At the r2SCAN+rVV10 shifted to the HSE06 gap level, In<sub>5</sub>Cl<sub>4</sub>F<sub>3</sub> [No. 12] shows a refractive index at long wavelengths of 2.12, an electronic permittivity of 4.52, a refractive index at 589 nm of 2.28, a birefringence at long wavelengths of 0.096, a birefringence at 589 nm of 0.139 and an onset of direct absorption at 1 per μm of 2.63 eV.

According to r2SCAN shifted to the HSE06 gap, monazite-type BiPO4 [P21/c] has a refractive index at long wavelengths of 2.00, an electronic permittivity of 3.98, a refractive index at 589 nm of 2.03, a birefringence at long wavelengths of 0.045, a birefringence at 589 nm of 0.047 and a Abbe number of 37.

At the r2SCAN+rVV10 shifted to the HSE06 gap level, LiCdAsS<sub>4</sub> [No. 82] shows a refractive index at long wavelengths of 2.20, an electronic permittivity of 4.83, a refractive index at 589 nm of 2.30, a birefringence at long wavelengths of 0.099, a birefringence at 589 nm of 0.105 and a Abbe number of 16.

At the r2SCAN+rVV10 shifted to the HSE06 gap level, CsHgScSe<sub>3</sub> [No. 63] shows a refractive index at long wavelengths of 2.55, an electronic permittivity of 6.51, a refractive index at 589 nm of 2.86, a birefringence at long wavelengths of 0.327, a birefringence at 589 nm of 0.533 and an onset of direct absorption at 1 per μm of 2.39 eV.

At the r2SCAN shifted to the HSE06 gap level, Cs<sub>3</sub>RbTe<sub>2</sub>O<sub>8</sub> [No. 164] shows a refractive index at long wavelengths of 1.66, an electronic permittivity of 2.76, a refractive index at 589 nm of 1.69, a birefringence at long wavelengths of 0.036, a birefringence at 589 nm of 0.039 and a Abbe number of 40.

According to r2SCAN shifted to the HSE06 gap+SOC, RbCaBiBr6 [P312] has a refractive index at long wavelengths of 1.93, an electronic permittivity of 3.72, a refractive index at 589 nm of 2.04, a birefringence at long wavelengths of 0.018, a birefringence at 589 nm of 0.026 and a Abbe number of 10.

According to r2SCAN shifted to the HSE06 gap, Na2MgRhF8 [Cmmm] has a refractive index at long wavelengths of 1.53, an electronic permittivity of 2.36, a refractive index at 589 nm of 1.57, a birefringence at long wavelengths of 0.069, a birefringence at 589 nm of 0.080 and an onset of direct absorption at 1 per μm of 2.72 eV.

According to r2SCAN shifted to the HSE06 gap, K<sub>3</sub>Ho(PO<sub>4</sub>)<sub>2</sub> [No. 11] has a refractive index at long wavelengths of 1.64, an electronic permittivity of 2.68, a refractive index at 589 nm of 1.65, a birefringence at long wavelengths of 0.013, a birefringence at 589 nm of 0.013 and a Abbe number of 73.

According to r2SCAN shifted to the HSE06 gap, BaW<sub>2</sub>O<sub>4</sub>(PO<sub>4</sub>)<sub>2</sub> [No. 14] has a refractive index at long wavelengths of 1.85, an electronic permittivity of 3.43, a refractive index at 589 nm of 1.89, a birefringence at long wavelengths of 0.142, a birefringence at 589 nm of 0.153 and a Abbe number of 38.

According to r2SCAN+rVV10 shifted to the HSE06 gap, PdSe<sub>6</sub>Cl<sub>2</sub> [No. 14] has a refractive index at long wavelengths of 2.68, an electronic permittivity of 7.20, a refractive index at 589 nm of 3.12, a birefringence at long wavelengths of 0.680, a birefringence at 589 nm of 0.962 and an onset of direct absorption at 1 per μm of 2.08 eV.

At the r2SCAN+rVV10 shifted to the HSE06 gap level, PaNCl [No. 59] shows a refractive index at long wavelengths of 2.75, an electronic permittivity of 7.56, a refractive index at 589 nm of 2.40, a birefringence at long wavelengths of 0.771, a birefringence at 589 nm of 1.480 and an onset of direct absorption at 1 per μm of 1.61 eV.

At the r2SCAN shifted to the HSE06 gap level, Ba<sub>3</sub>SrO<sub>4</sub> [No. 65] shows a refractive index at long wavelengths of 1.90, an electronic permittivity of 3.62, a refractive index at 589 nm of 1.95, a birefringence at long wavelengths of 0.001, a birefringence at 589 nm of 0.001 and a Abbe number of 28.

According to r2SCAN shifted to the HSE06 gap, AcAl<sub>2</sub>AmO<sub>6</sub> [No. 138] has a refractive index at long wavelengths of 2.09, an electronic permittivity of 4.36, a refractive index at 589 nm of 2.20, a birefringence at long wavelengths of 0.002, a birefringence at 589 nm of 0.010 and an onset of direct absorption at 1 per μm of 2.90 eV.

At the r2SCAN shifted to the HSE06 gap level, Li<sub>2</sub>O<sub>2</sub> [No. 136] shows a refractive index at long wavelengths of 1.55, an electronic permittivity of 2.40, a refractive index at 589 nm of 1.56, a birefringence at long wavelengths of 0.168, a birefringence at 589 nm of 0.176 and a Abbe number of 58.

At the r2SCAN+rVV10 shifted to the HSE06 gap level, CsGdMgS<sub>3</sub> [No. 63] shows a refractive index at long wavelengths of 2.08, an electronic permittivity of 4.32, a refractive index at 589 nm of 2.16, a birefringence at long wavelengths of 0.087, a birefringence at 589 nm of 0.107 and a Abbe number of 18.

At the r2SCAN shifted to the HSE06 gap level, Na7Al3O8 [P-1] shows a refractive index at long wavelengths of 1.56, an electronic permittivity of 2.44, a refractive index at 589 nm of 1.58, a birefringence at long wavelengths of 0.003, a birefringence at 589 nm of 0.003 and a Abbe number of 40.

At the r2SCAN shifted to the HSE06 gap level, Cs<sub>3</sub>SrCu<sub>2</sub>(SCN)<sub>7</sub> [No. 121] shows a refractive index at long wavelengths of 1.85, an electronic permittivity of 3.42, a refractive index at 589 nm of 1.90, a birefringence at long wavelengths of 0.158, a birefringence at 589 nm of 0.177 and a Abbe number of 24. When Cs3SrCu2(SCN)7 (tetragonal) is measured, the refractive index is 1.8525 (single crystal, at 589 nm, in the basal plane).

At the r2SCAN shifted to the HSE06 gap level, RhAsP [No. 14] shows a refractive index at long wavelengths of 4.43, an electronic permittivity of 19.6, a refractive index at 589 nm of 4.89, a birefringence at long wavelengths of 0.235, a birefringence at 589 nm of 0.776 and an onset of direct absorption at 1 per μm of 1.04 eV.

At the r2SCAN+rVV10 shifted to the HSE06 gap level, Li<sub>2</sub>ThSb<sub>2</sub> [No. 164] shows a refractive index at long wavelengths of 3.53, an electronic permittivity of 12.4, a refractive index at 589 nm of 4.09, a birefringence at long wavelengths of 0.393, a birefringence at 589 nm of 0.730 and an onset of direct absorption at 1 per μm of 1.39 eV.

At the r2SCAN shifted to the HSE06 gap level, Y2CF2 [P-3m1] shows a refractive index at long wavelengths of 2.46, an electronic permittivity of 6.06, a refractive index at 589 nm of 3.04, a birefringence at long wavelengths of 0.231, a birefringence at 589 nm of 0.762 and an onset of direct absorption at 1 per μm of 2.15 eV.

According to r2SCAN+rVV10 shifted to the HSE06 gap, Rb<sub>3</sub>Bi<sub>2</sub>PuTe<sub>6</sub> [No. 12] has a refractive index at long wavelengths of 2.69, an electronic permittivity of 7.24, a refractive index at 589 nm of 2.96, a birefringence at long wavelengths of 0.250, a birefringence at 589 nm of 0.370 and an onset of direct absorption at 1 per μm of 2.85 eV.

According to r2SCAN shifted to the HSE06 gap, defect chalcopyrite CdAl<sub>2</sub>S<sub>4</sub> has a refractive index at long wavelengths of 2.17, an electronic permittivity of 4.69, a refractive index at 589 nm of 2.24, a birefringence at long wavelengths of 0.023, a birefringence at 589 nm of 0.025 and a Abbe number of 22.

According to r2SCAN shifted to the HSE06 gap, Ba4O3F2 [C2/m] has a refractive index at long wavelengths of 1.73, an electronic permittivity of 3.00, a refractive index at 589 nm of 1.76, a birefringence at long wavelengths of 0.016, a birefringence at 589 nm of 0.014 and a Abbe number of 33.

At the r2SCAN+rVV10 shifted to the HSE06 gap level, NaNpSe<sub>2</sub> [No. 166] shows a refractive index at long wavelengths of 2.59, an electronic permittivity of 6.73, a refractive index at 589 nm of 2.87, a birefringence at long wavelengths of 0.570, a birefringence at 589 nm of 1.046 and an onset of direct absorption at 1 per μm of 1.56 eV.

At the r2SCAN shifted to the HSE06 gap level, InAlF4 [P4/mmm] shows a refractive index at long wavelengths of 1.77, an electronic permittivity of 3.12, a refractive index at 589 nm of 1.83, a birefringence at long wavelengths of 0.117, a birefringence at 589 nm of 0.154 and a Abbe number of 16.

According to r2SCAN+rVV10 shifted to the HSE06 gap, RbYSe<sub>2</sub> [No. 166] has a refractive index at long wavelengths of 2.24, an electronic permittivity of 5.03, a refractive index at 589 nm of 2.37, a birefringence at long wavelengths of 0.094, a birefringence at 589 nm of 0.129 and a Abbe number of 12.

At the r2SCAN shifted to the HSE06 gap level, Ba<sub>2</sub>LaBiO<sub>6</sub> [No. 12] shows a refractive index at long wavelengths of 2.04, an electronic permittivity of 4.14, a refractive index at 589 nm of 2.09, a birefringence at long wavelengths of 0.024, a birefringence at 589 nm of 0.026 and a Abbe number of 24.

According to r2SCAN shifted to the HSE06 gap, Rb<sub>3</sub>U<sub>2</sub>NpO<sub>9</sub> [No. 164] has a refractive index at long wavelengths of 2.00, an electronic permittivity of 4.01, a refractive index at 589 nm of 2.05, a birefringence at long wavelengths of 0.019, a birefringence at 589 nm of 0.020 and a Abbe number of 31.

According to r2SCAN+rVV10 shifted to the HSE06 gap, C<sub>8</sub>H<sub>15</sub>Cl<sub>3</sub>HgN<sub>2</sub> [No. 9] has a refractive index at long wavelengths of 1.71, an electronic permittivity of 2.93, a refractive index at 589 nm of 1.74, a birefringence at long wavelengths of 0.092, a birefringence at 589 nm of 0.099 and a Abbe number of 31.

At the r2SCAN shifted to the HSE06 gap level, cubic Rb2TiF6 [Fm-3m] shows a refractive index at long wavelengths of 1.48, an electronic permittivity of 2.20, a refractive index at 589 nm of 1.50, a Abbe number of 62, an onset of direct absorption at 1 per μm of 7.40 eV and a calculated onset above band gap of 0.08 eV.

At the r2SCAN shifted to the HSE06 gap level, NaInP<sub>2</sub>O<sub>7</sub> [No. 5] shows a refractive index at long wavelengths of 1.63, an electronic permittivity of 2.65, a refractive index at 589 nm of 1.64, a birefringence at long wavelengths of 0.019, a birefringence at 589 nm of 0.020 and a Abbe number of 72.

According to r2SCAN+U shifted to the HSE06 gap, Ca<sub>2</sub>MnHfO<sub>6</sub> [No. 14] has a refractive index at long wavelengths of 2.19, an electronic permittivity of 4.77, a refractive index at 589 nm of 2.27, a birefringence at long wavelengths of 0.011, a birefringence at 589 nm of 0.015 and a Abbe number of 17.